Calculated properties

[PBEsol+DMFT at 600 K] MnO₃Tc (R3̄), double counting: following, kelvin: 600: spectral weight on magnetic ions normalised to the total at the poorer edge of the DMFT energy gap, assigned 0 if there is no gap or a broad band sets it = 68 %